Simulation summary

DFT-HSE06 gives Cu(H2PO2)2 (copper hypophosphite) (space group P21/c, No. 14) a computed VBM–CBM gap of 4.21 eV.
DFT-HSE06 gives AsCuO2 (space group C2, No. 5) a computed VBM–CBM gap of 3.29 eV.
DFT-HSE06 predicts that Hf2N2Te (space group Immm, No. 71) has a computed VBM–CBM gap of 1.54 eV.
DFT-HSE06 gives Fr4Se4Zr (space group I-42m, No. 121) a computed VBM–CBM gap of 3.24 eV.